| compound | space group | system | theory | remark | Seebeck coefficient at 900 K (doping 1e+18 per cm³) [μV/K] | Seebeck coefficient at 900 K (doping 1e+19 per cm³) [μV/K] | Seebeck coefficient at 900 K (doping 1e+20 per cm³) [μV/K] | Seebeck coefficient at 900 K (doping 1e+21 per cm³) [μV/K] |
|---|---|---|---|---|---|---|---|---|
| BOS | P1 | free holes | HSE06 + SOC | - | 639 | 441 | 249 | 96 |
| cubic silicon nitride | - | conduction-band electrons | r2SCAN + SOC | - | -613 | -416 | -224 | -76 |
| Ge2O5Sr | P-1 | free holes | r2SCAN + SOC | - | 806 | 608 | 409 | 209 |
| β-Li2SO4 | P21/c | holes | r2SCAN + SOC | The holes are so heavy that they may hop rather than move in bands, which the calculation assumes | 911 | 712 | 514 | 315 |
| β-AsLiSe2 | - | free holes | r2SCAN + SOC | The undoped crystal's own electrons and holes change the coefficient by 10 μV/K or more up to 10¹⁹ per cm³ at 900 K, and the second set's often at heavier doping and lower temperature too. Those values, of which some even have their sign reversed, hang on the gap, and on giving electrons and holes the same relaxation time. r2SCAN usually makes a gap too narrow. HSE06 gives these bands a gap of 1.21 eV | -71 | 510 | 355 | 175 |
| GaSnO(BO3) | Pnma | electrons | HSE06 + SOC | - | -760 | -561 | -363 | -164 |
| Cu2S3Si | Cmc21 | free holes | r2SCAN + SOC | - | 716 | 519 | 325 | 162 |
| Ca3S2Se | P-3m1 | conduction-band electrons | HSE06 + SOC | - | -637 | -439 | -246 | -86 |
| Ba2CdUO6 | Fm-3m | holes | HSE06 + SOC | - | 780 | 582 | 384 | 191 |
| C6H4AgN5 | P-1 | free holes | HSE06 + SOC | - | 788 | 590 | 391 | 192 |
| ordered Mg0.125Zn0.875O | P3m1 | free holes | r2SCAN + SOC | - | 804 | 607 | 409 | 219 |
| dilead oxycarbonate | P212121 | conduction-band electrons | HSE06 + SOC | - | -738 | -540 | -342 | -150 |
| diopside (calcium magnesium metasilicate) | - | free holes | HSE06 + SOC | - | 829 | 630 | 432 | 236 |
| ordered CdTe0.875Se0.125 | F-43m | free holes | HSE06 + SOC | - | 616 | 421 | 230 | 77 |
| ordered PtTe0.5Se1.5 | C2/m | free holes | r2SCAN + SOC | The undoped crystal's own electrons and holes change the coefficient by 10 μV/K or more up to 10²⁰ per cm³ at 300 K, up to 10²⁰ at 600 K and up to 10²¹ at 900 K, and the second set's often at heavier doping and lower temperature too. Those values, of which some even have their sign reversed, hang on the gap, and on giving electrons and holes the same relaxation time. r2SCAN usually makes a gap too narrow. HSE06 gives these bands a gap of 0.30 eV | -90 | -84 | -26 | 82 |
| ordered Hg0.25Cd0.75S | Pmn21 | free holes | r2SCAN + SOC | - | 719 | 530 | 333 | 150 |